Q: What does rigid-ion Morse (force field) give for CuGdO$_{2}$ (P6$_{3}$/mmc) (remark: doubtful: it relaxed to a cell whose proportions differ from the given one's by over 8%)?
A: The unit cell volume is 126.7 Å³ and the number of formula units Z is 2.

Task: estimate the MACE-MPA-0 (machine-learned potential) result for HfSc$_{2}$Ba$_{3}$O$_{9}$ (P$\bar{3}$m1).
Answer: unit cell volume 223.6 Å³, number of atoms in the cell 15 and volume per atom 14.91 Å³

Task: estimate the r2SCAN+U result for Cr$_{2}$Ag$_{5}$F$_{12}$ (P$\bar{1}$).
Answer: unit cell volume (Z = 1) 266.8 Å³ and volume per atom 14.04 Å³

Task: estimate the MACE-MPA-0 (machine-learned potential) result for FeS (P63/mmc).
Answer: unit cell volume (4 atoms) 49.68 Å³ and volume per atom 12.42 Å³

Task: estimate the r²SCAN result for Sc5SbTe5 (C2/m).
Answer: unit cell volume (Z = 2) 603.7 Å³

Task: estimate the GGA-PBEsol result for In$_{3}$BP$_{3}$Sb (P3m1).
Answer: unit cell volume 189.5 Å³ and number of atoms in the cell 8

Q: What does r²SCAN give for InAg$_{2}$Sc$_{8}$ (C2/m)?
A: The unit cell volume is 500.5 Å³ and the number of formula units Z is 2.

Task: estimate the r²SCAN result for CmNbO$_{4}$ (P2/c).
Answer: unit cell volume (12 atoms) 156.6 Å³ and volume per atom 13.05 Å³